## VCoSi in F4̄3m, calculated at 600 K
r²SCAN results
phonon frequency below which 50% of the heat is carried for a grain size of 100 nm: 183 cm^-1
phonon frequency below which 90% of the heat is carried for a grain size of 100 nm: 294 cm^-1

## BiSeI (bismuth selenoiodide) in P2₁/m, +1% (100) biaxial strain
DFT-LDA results
average electron effective mass: 0.22 m_0

## Hf₃N₄ (hafnium(IV) nitride) in C2/m, Co_Hf defect, Wyckoff 4i, x = 0.23, y = 0, z = 0.73, growth conditions giving the defect its lowest formation energy
r²SCAN with HSE06 band edges results
remark: further charges may be stable
midgap formation energy: 4.02 eV

## MgPtAuIn in F4̄3m
r²SCAN results
bulk modulus: 126 GPa

## BaPtZn in P6₃/mmc
r²SCAN results
avg. Bader vol. (Ba): 26.9 Å³
avg. Bader vol. (Pt): 32.2 Å³
avg. Bader vol. (Zn): 19.1 Å³

## NaLiZrSe₃ in P2₁/m
HSE results
computed lowest direct bandgap: 1.93 eV
computed SOC-corrected band gap: 1.80 eV

## LiLa₂NbO₆ in P2₁/c, mobile holes (h⁺)
r²SCAN+SOC results
maximum S²σ/τ at 300 K: 20 ×10¹⁰ W/(m K² s)
maximum S²σ/τ at 600 K: 19 ×10¹⁰ W/(m K² s)
maximum S²σ/τ at 900 K: 19 ×10¹⁰ W/(m K² s)

## BaCaNi in C2/m
r²SCAN+rVV10 results
distance to the convex hull: 59 meV/atom
cohesion energy: 3.12 eV per atom
density ρ: 3.81 g/cm^3

## Cu3Au12Al in P4/mmm
r²SCAN results
σ_abs/V for a small spherical nanoparticle in water at λ = 400–700 nm: 28 μm²/μm³
σ_abs/V for a small spherical nanoparticle in water at λ = 700–1350 nm: 1.4 μm²/μm³

## G-La2Si2O7 in P21/c, La migration by the interstitial mechanism, charge: 3, path: the easiest
HSE06 on a learned potential's paths results
migration barrier: 1.91 eV

## PdGe/ZnO(101̄0) interface
r²SCAN results
interfacial energy per unit area (γ_int): 1.37 J/m²

## wurtzite manganese monoxide in P6₃mc
r²SCAN+U shifted to the HSE06 gap results
computed absorption onset energy minus bandgap: 0.13 eV
direct absorption onset at α = 10 μm⁻¹: 4.99 eV
absorption coefficient at 589 nm from direct transitions: 1.0 per μm
theoretical maximum power conversion efficiency of a 0.5 μm thick solar cell from direct absorption: 17.9 %

## Pt4Cu3Ga in I4/mmm
r²SCAN results
Bader partial charge averaged over Pt sites: -0.52 e
Bader partial charge averaged over Cu sites: 0.39 e
Bader partial charge averaged over Ga sites: 0.93 e

## Y3Pd12In in P4/mmm
r²SCAN results
electron occupation of the 4d subshell per yttrium atom: 2.0
centre of gravity of the occupied Y 4d states with respect to the Fermi energy: -2.74 eV
electron occupation of the 4d subshell per palladium atom: 9.4
centre of gravity of the occupied Pd 4d states with respect to the Fermi energy: -2.50 eV
electron occupation of the 5s subshell per indium atom: 1.2
centre of gravity of the occupied In 5s states with respect to the Fermi energy: -5.58 eV

## TaNbGe in Pnma, (001) surface, 16.9 Å film
SevenNet-l3i5 (machine-learned potential) results
surface energy: 1.83 J/m²

## Pd3Pt3Ag2 in C2/m
EAM (force field) results
V/N: 15.0 Å³ per atom

## V₄CN in P2₁/c
r²SCAN results
free-carrier plasma energy without interband screening: 3.94 eV
smallest principal Drude plasma energy ħω_p: 3.75 eV
solar absorptance of an opaque sample: 42 %
visible light transmittance of a 10 nm film: 18 %
absorptive part ε_2 of the interband dielectric function averaged from 800 to 2500 nm: 37

## Heusler NdAu₂In
r²SCAN results
phonon energy at which the cumulative resistivity at 77 K reaches 50% of its total: 3.1 meV

## BaB2Se4 in Cc, K on Ba's site
r²SCAN+rVV10 with HSE06 band edges results
remark: further charges may be stable
PL FWHM (300 K, electron capture, initial charge 0): 0.44 eV

## Rb₂AuSb in Cmcm
r²SCAN+rVV10 results
G: 7 GPa
Young's modulus E: 19 GPa

## Pt₂HfAl in P6₃/mmc
r²SCAN results
reflectivity at 450 nm: 40 %
reflectivity at 550 nm: 34 %
reflectivity at 633 nm: 42 %
reflectivity at 650 nm: 44 %

## TiCo₂Al₃ in P4/mmm
r²SCAN results
logarithmic derivative of the magnetic moment with respect to volume: 4.25
bulk modulus: 146 GPa

## LiCuO₂ in Fd3̄m
r²SCAN+U results
net spin moment: 0.50 Bohr magnetons per atom

## Hf3SnC2 in P63/mmc
BEEF-vdW results
formation energy per atom: -0.88 eV per atom